[DFT (PBEsol)] InHf3C in #221: conventional cell volume = 89.20 Å³, number of atoms in the cell = 5
[DFT (PBEsol)] W4N3 in #139: conventional cell volume (Z = 2) = 153.4 Å³
[DFT (PBEsol)] Cu3Au-type Rh3Hf: conventional cell volume = 59.00 Å³, number of formula units Z = 1
[PET-OMat-S+D3(BJ) (machine-learned potential)] Se in #152: conventional cell volume = 75.93 Å³, number of atoms in the cell = 3